Calculated properties

- Pd1 Si2 Sr1 Zn1 in I$\bar{4}$m2: r2SCAN intensity reflection coefficient at 450 nm 42 %, intensity reflection coefficient at 550 nm 41 %, intensity reflection coefficient at 633 nm 35 %, intensity reflection coefficient at 650 nm 35 %
- SrCaO2 in I41/amd, (101) surface, ending in SrO over CaO: r2SCAN position of filled surface states above the valence band edge 0.16 eV, unoccupied surface-state position below the conduction band edge 1.07 eV, isotropic part of the surface stress tensor (positive for tension) 1.2 N/m
- Sr3CaNi in Pm-3m: r2SCAN imaginary part of the dielectric constant due to interband transitions at 0.5 eV 37, imaginary part of the dielectric constant due to interband transitions at 0.75 eV 38, imaginary part of the dielectric constant due to interband transitions at 1 eV 33, imaginary part of the dielectric constant due to interband transitions at 1.25 eV 23, imaginary part of the dielectric constant due to interband transitions at 1.5 eV 17, imaginary part of the dielectric constant due to interband transitions at 2 eV 7.2
- silver metasilicate in Cmc2$_{1}$: at 0 K, r²SCAN largest clamped electro-optic coefficient 5.59 pm/V, largest n³r at constant strain 49.9 pm/V, constant-strain n³r normalised by the permittivity along the field for the most favourable direction 2.95 pm/V
- Au1 Cs2 Nb1 S4 in Fddd: r²SCAN+rVV10 shifted to the HSE06 gap calculated absorption onset relative to the band gap 0.18 eV, optical absorption edge at 10 μm⁻¹ (direct transitions only) 3.20 eV, optical absorption coefficient for vertical transitions at a wavelength of 589 nm 0.00 per μm, η$_{max}$ of an ideal 0.5 μm thick solar cell (direct transitions only) 7.7 %
- antifluorite Li$_{6}$CoO$_{4}$: r²SCAN+U Li c-axis RMS displacement at 298 K 0.098 Å, rms displacement of Li perpendicular to c at 298 K 0.102 Å, Co c-axis RMS displacement at 298 K 0.082 Å, rms displacement of Co perpendicular to c at 298 K 0.071 Å, O c-axis RMS displacement at 298 K 0.078 Å, rms displacement of O perpendicular to c at 298 K 0.079 Å
- chalcopyrite CuBSe$_{2}$, -3% biaxial strain in the (001) plane: SOGGA11 cell volume per atom 16.4 Å^3/atom
- KRaGdWO6 in F-43m: r2SCAN E$_{f}$ -2.92 eV/atom